First-principles data

According to r²SCAN+rVV10, BiOAt [P4/nmm] has a m*<sub>DOS</sub>,e of 0.47 m_0, a lightest principal electron mass of 0.15 m_0, an electron effective mass in the heaviest direction of 3.13 m_0, an energy separation to the next conduction band at the CBM of 1.27 eV, a hole DOS mass of 3.03 m_0 and a hole effective mass in the lightest direction of 0.36 m_0.

According to GGA-PBEsol, Hf<sub>2</sub>ZnH<sub>2</sub> [I4/mmm] has an ω<sub>log</sub> of 13.2 meV and a product λ⟨ω²⟩ of EPC constant and mean square phonon frequency of 335 meV².

At the r²SCAN level, Ba<sub>3</sub>La<sub>2</sub>Al<sub>2</sub>O<sub>7</sub>(O<sub>2</sub>)<sub>2</sub> [I4/mmm] shows a magnetization M of 0.00 Bohr magnetons per atom.

According to r²SCAN, LiGaSi<sub>2</sub>O<sub>6</sub> clinopyroxene [C2/c] has a density of 3.74 g/cm^3, a signed distance to the hull of all other phases (positive above) of 13 meV per atom and an E<sub>coh</sub> of 5.79 eV/atom.

According to GGA-PBEsol, Pt<sub>4</sub>Ni<sub>3</sub>PdSi<sub>8</sub> [Pm] has a formation energy of -0.67 eV/atom.

At the GGA-PBEsol level, CaZn<sub>2</sub>Sb<sub>2</sub> [P-3m1] (under 1.5 GPa pressure) shows a N(E) within ~0.2 eV of E<sub>F</sub> of 0.050 states/eV per atom.

According to r²SCAN+rVV10, NaLiBe2N2 [Aea2] has a magnetization M of 0.00 Bohr magnetons per atom.

According to r²SCAN, BaMg<sub>2</sub>Tl<sub>2</sub> [I4/mmm] has a formation energy of -0.35 eV/atom.